compound & symmetry & method & remark & result \\
\hline
HfTaMo$_2$ & P4/mmm & DFT-HSE06 & - & volume of the conventional unit cell 69.24 Å³; number of formula units Z 1; volume per atom 17.31 Å³ \\
Y-123 (YBa$_2$Cu$_3$O$_7$) & - & PET-MAD-S 1.6 (machine-learned potential) & - & unit cell volume (Z = 1) 172.1 Å³ \\
Cs4SnTe4 & P-43m & PET-OMAD-S (machine-learned potential) & - & volume of the unit cell (9 atoms) 440.9 Å³; volume per atom 48.99 Å³ \\
Ca$_3$Co$_2$Ni$_7$ & R$\bar{3}$m & DFT-r2SCAN & - & volume of the unit cell (hexagonal axes, 36 atoms) 519.5 Å³; volume per atom 14.43 Å³ \\
NbW$_2$Se$_6$ & Cm & rVV10 & - & unit cell volume 391.2 Å³; number of atoms in the cell 18 \\
In2NP & P3m1 & DFT-PBEsol & - & cell volume V 160.5 Å³; number of atoms in the cell 8 \\
MgSnO$_3$ & R32 & MACE-MPA-0+D3(BJ) (machine-learned potential) & - & unit cell volume (hexagonal axes, Z = 6) 341.8 Å³; volume per atom 11.39 Å³ \\
InAl$_2$P$_3$ & I$\bar{4}$m2 & MS-B86bl & - & volume of the conventional unit cell (Z = 2) 269.7 Å³ \\
Zr5GaBi2 & Pnma & r²SCAN+rVV10 & - & unit-cell volume (Z = 4) 715.2 Å³; volume per atom 22.35 Å³ \\
BaSrMg$_4$Au$_2$Ag$_2$ & Amm2 & DFT (LDA) & - & unit cell volume 468.1 Å³; number of formula units Z 2 \\
Na$_5$Al$_2$ & R$\bar{3}$m & SevenNet-0 (machine-learned potential) & - & cell volume V (hexagonal axes, 21 atoms) 585.9 Å³ \\
LaFeGa5 & P4/mmm & DFT (LDA) & not the ground state; doubtful & volume of the unit cell 123.7 Å³; number of atoms in the cell 7; volume per atom 17.68 Å³ \\
Na$_2$ThTi$_3$O$_9$ & Pnma & DFT-r2SCAN & - & unit cell volume (Z = 4) 680.4 Å³; volume per atom 11.34 Å³ \\
AgBiS2 & P4mm & DFT-PBEsol & - & volume of the unit cell 88.36 Å³; number of formula units Z 1 \\
Au$_2$InAlS$_2$Se$_2$ & C2 & DFT-PBEsol & - & unit-cell volume 380.4 Å³; number of formula units Z 2 \\
MgCd3S4 & C2/m & OFR2 & - & unit-cell volume 308.4 Å³; number of formula units Z 2 \\
Nd3S4 & I4/mmm & DFT-r2SCAN & - & unit cell volume (14 atoms) 373.8 Å³ \\
Sn$_2$SSe$_3$ & P$\bar{1}$ & rev-vdW-DF2 & - & volume of the unit cell 313.9 Å³; number of formula units Z 2; volume per atom 26.15 Å³ \\
LuCo$_3$CuC & P6/mmm & DFT-PBEsol & - & unit cell volume 137.9 Å³; number of atoms in the cell 12 \\
NiCuSi$_4$ & P4/mmm & DFT-r2SCAN & - & conventional cell volume 83.28 Å³; number of atoms in the cell 6 \\
HfPdP & P$\bar{6}$2m & DFT-r2SCAN & - & volume of the conventional unit cell 141.4 Å³; number of formula units Z 3 \\
ReNi$_2$ & Cmcm & r²SCAN+SOC & - & volume of the unit cell (12 atoms) 141.2 Å³ \\
monoclinic Bi1 Br6 K2 Na1 & P2$_1$/c & DFT-r2SCAN & - & unit cell volume 676.8 Å³; number of atoms in the cell 20 \\
MoC & Cmcm & DFT-HSE06 & - & cell volume V 87.64 Å³; number of formula units Z 4 \\